| crystal | functional | cell volume (Z = 2) [Å³] | volume per atom [Å³] |
|---|---|---|---|
| CPV2 MAX phase | DFT (r2SCAN) | 88.28 | 11.04 |